At the r²SCAN level, RaAu (space group Pm-3m) (remark: with spin-orbit coupling) shows an energy above competing phases of 53 meV/atom.
At the r²SCAN+rVV10 and r²SCAN level, rhombohedral Bi2TeS2 (space group R3m) shows a strongest infrared line of 91 cm-1, a strongest infrared line's intensity of 2632 km/mol, a total infrared intensity of 4141 km/mol and a highest polar longitudinal frequency of 245 cm-1.
At the r²SCAN level, hexagonal Y4N3S (space group P63/mmc) shows a unscreened plasma energy of free electrons of 3.21 eV, a least unscreened plasma energy over polarisations of 0.90 eV, a lowest plasmon of 1.68 eV, an interband onset of 0.61 eV, a width of clear window above plasmon of 1.24 eV and a sunlight absorbed by an opaque piece of 59 %.
According to r²SCAN+rVV10, monoclinic Ta2IrTe6 (space group C2/m) has an exfoliation energy of 30.6 meV/Å², an exfoliation energy of 126 meV/atom, an exfoliation energy from a better stacking of 31.3 meV/Å², a layer states at Fermi level of 0.61 per eV per atom and a layer work function of 5.10 eV.
At the r²SCAN+rVV10 level, triclinic Bi2AuF12 (space group P-1) shows a mean Bader basin volume (Bi) of 12.0 Å³, a mean Bader basin volume (Au) of 17.7 Å³ and a mean Bader basin volume (F) of 14.6 Å³.
According to r²SCAN with HSE06 band edges, Dy at the Ge position in monoclinic Ge(SO3)2 (space group P21/c) (remark: further charges may be stable) has a zero phonon line (electron capture at charge 0) of 2.77 eV, a relaxation energy (electron capture at charge 0) of 1.70 eV, an emission peak if radiative (electron capture at charge 0) of 1.07 eV and an emission width at 300 K (electron capture at charge 0) of 0.85 eV.
At the r²SCAN + spin-orbit coupling level, electrons in scheelite-type NaTcO4 (space group I41/a) shows a Seebeck coefficient at 600 K (doping 1e+18 per cm³) of -714 μV/K, a Seebeck coefficient at 600 K (doping 1e+19 per cm³) of -516 μV/K, a Seebeck coefficient at 600 K (doping 1e+20 per cm³) of -319 μV/K and a Seebeck coefficient at 600 K (doping 1e+21 per cm³) of -137 μV/K.
According to phonons at Γ and the response to a field (r²SCAN+rVV10), trigonal PoSe2 (space group P-3m1) (temperature: 300, bands: hse06, carriers: electrons, doping: 19) has a static permittivity, as AMSET was given it of 74.9 and a polar phonon's effective energy of 21 meV.
At the PBEsol level, monoclinic KAgB2O4 (space group Cm) shows an elastic Debye temperature of 292.4 K.
At the r²SCANh level, tetragonal Hg5Zn2Te7 (space group I-4m2) shows a calculated band gap of 0.43 eV.
At the r²SCAN+U level, monoclinic NaVO2 (space group C2/m) shows a distance to the next valence band of its spin of 0.29 eV.
At the r²SCAN level, YIr3 (space group Pm-3m) shows a formation energy of -0.43 eV per atom.